* In2Ge2O7 [Fd-3m], F on O's site, site 48f at 0.42 0.12 0.12: r²SCAN with HSE06 band edges (remark: further charges may be stable) transition level above valence band (+1/0) 3.08 eV, transition level below conduction band (+1/0) 0.01 eV
* h-BaO3Ti, interstitial O: r²SCAN with HSE06 band edges (remark: further charges may be stable; The perfect crystal gains by a distortion that a defect or a carrier set off in another calculation, so it is probably unstable at 0 K, and these numbers are for the undistorted form) transition level above valence band (0/-2) 2.19 eV, transition level below conduction band (0/-2) 1.12 eV
* O3PbTe [P4_1, no. 76], Tl substituting for Pb: HSE06 hybrid DFT transition level above valence band (+1/-1) 1.36 eV, transition level below conduction band (+1/-1) 2.46 eV
* GeAt4O12 [P-1], interstitial At: DD-RSH-CAM transition level above valence band (+5/+4) 1.02 eV, transition level below conduction band (+5/+4) 3.08 eV